First-principles data

TiO₂ in P4₂/nmc by SevenNet-l3i5 (machine-learned potential) → conventional cell volume 60.91 Å³, number of atoms in the cell 6
HgBeTe2 in I-42d by r2SCAN+rVV10 → conventional cell volume 443.2 Å³, number of formula units Z 4
delafossite CuAlO2 in R-3m by DFT-r2SCAN → conventional cell volume (hexagonal axes) 118.8 Å³, number of atoms in the cell 12
Fe₃Se in Pmmn by DFT-r2SCAN → conventional cell volume (Z = 2) 126.2 Å³, volume per atom 15.78 Å³
Si₂Se in Cmcm by optB86b-vdW → conventional cell volume 274.8 Å³, number of atoms in the cell 12, volume per atom 22.90 Å³
B8 BeSe by r2SCAN+rVV10 → conventional cell volume 58.88 Å³, number of atoms in the cell 4, volume per atom 14.72 Å³
Ta3NbPd4 in I4/mmm by SevenNet-0 (machine-learned potential) → conventional cell volume 265.1 Å³, number of formula units Z 2, volume per atom 16.57 Å³
SrGeN₂ in I4̄2d by DFT-r2SCAN → conventional cell volume 229.3 Å³, number of atoms in the cell 16
Mg₂CdZn₃Te₆ in P3m1 by MACE-MPA-0+D3(BJ) (machine-learned potential) → conventional cell volume 375.2 Å³, number of atoms in the cell 12
HgCdSBr in Cmmm by r2SCAN+D4 → conventional cell volume 869.1 Å³, number of formula units Z 8, volume per atom 27.16 Å³
ordered Mg₀.₅Cd₀.₅S₀.₅Te₀.₅ in R3m by DFT-PBEsol → conventional cell volume (hexagonal axes) 681.4 Å³, number of atoms in the cell 24
Sc3InAl2N6 in P3m1 by r2SCAN+SOC → conventional cell volume (12 atoms) 126.7 Å³, volume per atom 10.55 Å³
K₃(BF₄)F₂ in Cmc2₁ by DFT-r2SCAN → conventional cell volume 664.4 Å³, number of formula units Z 4
MnAlB in C2/m by PET-OMat-S (machine-learned potential) → conventional cell volume 126.0 Å³, number of formula units Z 4
pyrite-type PtSb₂ by r2SCAN+D4 → conventional cell volume 272.3 Å³, number of formula units Z 4, volume per atom 22.69 Å³
CaYPd6 in Pmma by DFT-r2SCAN → conventional cell volume 274.4 Å³, number of formula units Z 2, volume per atom 17.15 Å³